Within PBEsol, TiCo₄Cu (space group F4̄3m) is found to have an electronic DOS in a window of about ±0.2 eV centered on the Fermi energy of 1.344 states/eV per atom, a DOS spin polarization near E_F of -62.29 %, a VRH shear modulus G of 84.52 GPa, a VRH Young's modulus of 222.4 GPa, a single-crystal elastic constant C11 of 293.0 GPa and a single-crystal elastic constant C12 of 154.6 GPa. Ti₄CrGa₃(100) surface (space group I4/mmm) (6.4 Å thick) was studied in HSE06, where its electronic DOS in a window of about ±0.2 eV centered on the Fermi energy equals 0.634 states/eV per atom. Within LDA, L12 titanium trialuminide (+0.5% uniaxial strain parallel to [110]) is found to have an electronic DOS in a window of about ±0.2 eV centered on the Fermi energy of 0.580 states/eV per atom, a mean Fermi velocity ⟨v_F⟩ of 5.235 10⁵ m/s, a strain energy per atom of 0.241 meV per atom and a longitudinal stress in uniaxial tension (+) or compression (−) of 1.012 GPa. Within r2SCAN, Y3InN (space group Pm-3m) is found to have an electronic DOS in a window of about ±0.2 eV centered on the Fermi energy of 0.396 states/eV per atom, a VRH shear modulus G of 69.75 GPa, a VRH Young's modulus of 167.0 GPa, a single-crystal elastic constant C11 of 185.8 GPa, a single-crystal elastic constant C12 of 45.01 GPa and a single-crystal elastic constant C44 of 69.31 GPa. ZrWCoSi₂ (space group I4̄m2) (under biaxial strain of +3% in the (110) plane) was studied in r2SCAN, where its electronic DOS in a window of about ±0.2 eV centered on the Fermi energy equals 0.584 states/eV per atom, its DOS spin polarization near E_F equals -14.55 %, its largest atomic spin magnetic moment equals 1.694 μB, its strain energy per atom equals 30.04 meV per atom and its average of the two in-plane principal stresses (tension taken as positive) equals 10.08 GPa. Cr₄SiC₂P (space group P6̄m2) (lattice parameters set to Nb₄SiC₂P values) was studied in r2SCAN, where its electronic DOS in a window of about ±0.2 eV centered on the Fermi energy equals 0.271 states/eV per atom, its DOS spin polarization near E_F equals 13.57 % and its largest atomic spin magnetic moment equals 2.994 μB. ScPt₅Si (space group P4/mmm) was studied in rev-vdW-DF2, where its electronic DOS in a window of about ±0.2 eV centered on the Fermi energy equals 0.364 states/eV per atom. The (110) surface of MgWRh2 (space group P4/mmm) (4.0 Å film) was studied in MS-PBEl, where its electronic DOS in a window of about ±0.2 eV centered on the Fermi energy equals 0.811 states/eV per atom. ZrCu₅ (space group F4̄3m) was studied in LDA, where its electronic DOS in a window of about ±0.2 eV centered on the Fermi energy equals 0.557 states/eV per atom. BaCu₄As₂ (space group Cmmm) (P = 10 GPa) was studied in r2SCAN+SOC, where its electronic DOS in a window of about ±0.2 eV centered on the Fermi energy equals 0.354 states/eV per atom. MgMoF₆ (space group Fm3̄m) was studied in LDA, where its electronic DOS in a window of about ±0.2 eV centered on the Fermi energy equals 0.860 states/eV per atom, its DOS spin polarization near E_F equals 100 % and its largest atomic spin magnetic moment equals 1.056 μB. Within PBEsol, CoAl₂ (space group Fm3̄m) is found to have an electronic DOS in a window of about ±0.2 eV centered on the Fermi energy of 0.624 states/eV per atom, a mean Fermi velocity ⟨v_F⟩ of 5.688 10⁵ m/s, a VRH shear modulus G of 53.10 GPa, a VRH Young's modulus of 139.7 GPa, a single-crystal elastic constant C11 of 204.1 GPa and a single-crystal elastic constant C12 of 86.78 GPa. Within HSE06, BaSn (space group P63/mmc) (remark: doubtful) is found to have an electronic DOS in a window of about ±0.2 eV centered on the Fermi energy of 0.757 states/eV per atom and a mean Fermi velocity ⟨v_F⟩ of 6.419 10⁵ m/s. EuGe2-type barium disilicide was studied in r2SCAN, where its electronic DOS in a window of about ±0.2 eV centered on the Fermi energy equals 0.287 states/eV per atom, its mean Fermi velocity ⟨v_F⟩ equals 5.720 10⁵ m/s, its intraband plasma frequency ω_p (isotropic average) equals 3.409 eV, its intraband plasma frequency ω_p (E ∥ ab) equals 3.620 eV, its Drude ħω_p (c-axis component) equals 2.941 eV and its mean ρ_0 × λ over crystal directions equals 28.00 10⁻¹⁶ Ω m². Within MS-B86bl, MgSc₂B₆ (space group P6/mmm) is found to have an electronic DOS in a window of about ±0.2 eV centered on the Fermi energy of 0.197 states/eV per atom. Ga2Al2N3P (space group P3m1) (-0.8% biaxial strain in the (0001) plane) was studied in rev-vdW-DF2, where its electronic DOS in a window of about ±0.2 eV centered on the Fermi energy equals 0.060 states/eV per atom, its strain energy per atom equals 1.591 meV per atom and its average of the two in-plane principal stresses (tension taken as positive) equals -2.476 GPa.